First-principles data

PET-OMat-S (machine-learned potential) predicts that Hf8Co4SnSb3 [Cm, #8] has an E_f of -0.46 eV per atom.

r²SCAN gives Sc2PtZn2 [Cmmm] a Vzz(Sc) of 1.98 ×10²¹ V/m², a quadrupole asymmetry parameter for scandium of 0.51, an unsigned quadrupole coupling constant (QCC) of Sc of 10.5 MHz, a highest zero-field quadrupole resonance frequency of the Sc nuclei of 2.19 MHz, a Vzz(Zn) of 8.54 ×10²¹ V/m² and a quadrupole asymmetry parameter for zinc of 0.12.

LDA+SOC predicts that KLi2BN2 [I4/mmm, #139] has a calculated Eg of 3.12 eV.

r²SCAN predicts that KNaGeF6 [Pnma] (remark: has imaginary modes; without LO-TO splitting) has a top zone-centre optical mode of 660 cm⁻¹.

r2SCAN+U shifted to the HSE06 gap predicts that GaCrSbO6 [P42nm] has a calculated absorption onset energy minus bandgap of 0.17 eV, an energy at which direct absorption first reaches 10 per micrometre of 2.80 eV, an α_dir(589 nm) of 0.00 per μm and a η_max of an ideal 0.5 μm thick solar cell (direct transitions only) of 14.0 %.

r²SCAN predicts that the (112) surface of CaMgPd [Pnma, #62] has a WF of 3.36 eV.

r²SCAN gives CuCo4AlSe8 [F-43m, #216] a specific heat cv at 298 K of 0.333 J/g·K.

r2SCAN+rVV10 shifted to the HSE06 gap gives Eu4BiI5 [C2/m, #12] a refractive index extrapolated to infinite wavelength of 2.29, a high-frequency dielectric constant of 5.24, an index of refraction at 589 nm of 2.41, a zero-frequency electronic birefringence Δn(0) of 0.163, an optical birefringence at 589 nm of 0.248 and an energy at which direct absorption first reaches 1 per micrometre of 1.54 eV.

r²SCAN gives HfCuGe2 [P4/nmm] a plasma frequency of 4.90 eV, a Fermi-surface rms average of vF of 6.32 ×10⁵ m/s, a ρλ of 13.9 ×10⁻¹⁶ Ω m², a smallest principal plasma frequency of 3.80 eV, a plasma frequency along the direction where it is highest of 5.36 eV and a ρλ along the most favorable axis of 11.9 ×10⁻¹⁶ Ω m².

r2SCAN+rVV10 with HSE06 band edges predicts that a cubic HoNiSb(100)/orthorhombic CaPtO3(011) stack (remark: 4f levels left out) has a ΔEv (HoNiSb relative to CaPtO3) of 1.80 eV and a ΔEc (HoNiSb relative to CaPtO3) of -0.89 eV.

r²SCAN gives AgZn2AlO4 [I-42m, #121] a high-frequency dielectric constant of 4.17, an ionic dielectric constant of 4.75, a refractive index of 2.04, an optical birefringence of 0.039, a reflectivity below the band gap of 0.117 and an αe of 11.9 Å³ per formula unit.

r2SCAN+rVV10 predicts that Cs3Rb3BaI8 [R-3m] has an electron occupation of the 5p subshell per iodine atom of 5.8 and a VBM-referenced center of mass of the occupied I 5p partial DOS of -0.43 eV.

r2SCAN+SOC predicts that electrons in Ca4Hf4O11 [Pm] (remark: The undoped crystal's own electrons and holes change the coefficient by 10 μV/K or more up to 10¹⁸ per cm³ at 900 K, and the second set's often at heavier doping and lower temperature too. Those values hang on the gap, and on giving electrons and holes the same relaxation time. r2SCAN usually makes a gap too narrow. HSE06 gives these bands a gap of 1.52 eV) has a maximum power factor divided by relaxation time at 300 K of 5.4 ×10¹⁰ W/(m K² s), a maximum power factor divided by relaxation time at 600 K of 15 ×10¹⁰ W/(m K² s) and a maximum power factor divided by relaxation time at 900 K of 25 ×10¹⁰ W/(m K² s).

vdW-DF3-opt2 gives rocksalt HfN ([001]–[110] shear strain: +1.8%) a density of states within about 0.2 eV of the Fermi energy of 0.304 states/eV per atom, a mean carrier speed at the Fermi energy of 10.82 10⁵ m/s, a total energy per atom referenced to zero strain of 1.461 meV/atom and a stress in shear of 2.242 GPa.

r2SCAN+rVV10 predicts that C30H24CdN4O8 [P-1, #2] has a second-order elastic constant C11 of 37.9 GPa, a second-order elastic constant C12 of 16.0 GPa, a second-order elastic constant C13 of 23.8 GPa, a second-order elastic constant C22 of 16.5 GPa, a second-order elastic constant C23 of 15.8 GPa and a second-order elastic constant C33 of 38.6 GPa.

r²SCAN predicts that Sc3GeTe2 [R-3m, #166] has an atomic volume of 24.2 A^3/atom.

r2SCAN+rVV10 gives NiCoTe4 [C2/m, #12] a lightness in the CIE L*a*b* color space of 80, a colour parameter a* of 1, a CIE 1976 b* coordinate of 3 and a chroma C* of 3.

PBEsol gives the (101) surface of Hf3Mn2Pd [P4/mmm] (9.0 Å film) a WF of 3.75 eV.

PBEsol predicts that Cd2HgZn2Te5 [R3m] (remark: without LO-TO splitting) has a top zone-centre optical mode of 186 cm⁻¹.

r²SCAN gives NbAu2 [P6/mmm, #191] an average self-force constant of Nb of 119 N/m and an average self-force constant of Au of 189 N/m.

PET-OMat-S (machine-learned potential) predicts that Au4Ag [I4/mmm, #139] has an E_f of -0.03 eV per atom.

r2SCAN+rVV10 predicts that CdAlBiTe [R3m] (at 600 K) has an upper cut-off frequency enclosing 50% of the integrated spectral thermal conductivity κ(ω) of 29 cm⁻¹ and an upper cut-off frequency enclosing 90% of the integrated spectral thermal conductivity κ(ω) of 66 cm⁻¹.

r²SCAN gives Sc2InGa [P4/mmm] an electron occupation of the 4s subshell per gallium atom of 1.2, an occupied Ga 4s band center relative to the Fermi level of -6.61 eV, an electron occupation of the 4p subshell per gallium atom of 2.4 and an occupied Ga 4p band center relative to the Fermi level of -2.54 eV.

r²SCAN predicts that LaAgMo2O8 [I-4, #82] (remark: signs depend on the cell's orientation) has a piezoelectric stress coefficient e14 of -0.10 C/m2, a piezoelectric stress coefficient e15 of -0.22 C/m2, a piezoelectric stress coefficient e31 of -0.08 C/m2 and a piezoelectric stress coefficient e36 of 0.20 C/m2.